Ca2UO5 (P21/c); hybrid DFT (HSE06); complexity factor of the holes in HSE06: 0.6; hole mass in HSE06, in the lightest direction: 7.62 mₑ; hole mass in HSE06, in the heaviest direction: 18.26 mₑ; least vertical distance from the holes' band to the next, near its edge, in HSE06: 0.00 eV; assured complexity factor of the holes in HSE06: 0.4; assured density-of-states mass of the holes in HSE06: 4.14 mₑ
tetragonal Cd1 P4 Si2 Zn1 (I-4, tetragonal); hybrid DFT (HSE06); complexity factor of the holes in HSE06: 1.5; hole mass in HSE06, in the lightest direction: 0.52 mₑ; hole mass in HSE06, in the heaviest direction: 0.62 mₑ; least vertical distance from the holes' band to the next, near its edge, in HSE06: 0.04 eV; assured complexity factor of the holes in HSE06: 1.5; assured density-of-states mass of the holes in HSE06: 0.76 mₑ